Calculated properties

At the MS1 level, trigonal GaSc3Zn2 (No. 164) shows a unit cell volume (6 atoms) of 112.7 Å³.

At the MACE-MPA-0 (machine-learned potential) level, double perovskite LiO6ReSr2 (No. 87) shows a cell volume V (20 atoms) of 252.8 Å³.

According to r2SCAN meta-GGA, tetragonal scheelite bismuth vanadate has a unit cell volume (24 atoms) of 304.8 Å³ and a volume per atom of 12.70 Å³.

At the r²SCAN+D4 level, SbOCl3 (P-1) shows a cell volume of 480.8 Å³, a number of atoms in the cell of 20 and a volume per atom of 24.04 Å³.

At the mBEEF level, orthorhombic Cs2PdS2 (No. 71) shows a unit cell volume (Z = 2) of 304.3 Å³.

At the r²SCAN+D3(BJ)-ATM level, monoclinic Ca6S2SeTe3 (No. 5) shows a cell volume (24 atoms) of 666.4 Å³.

At the r2SCAN meta-GGA level, tetragonal Ga3NbV4 (No. 123) shows a unit cell volume (8 atoms) of 119.0 Å³ and a volume per atom of 14.87 Å³.

At the HSEsol level, BaMnO3 (P63mc) shows a unit cell volume of 131.4 Å³ and a number of atoms in the cell of 10.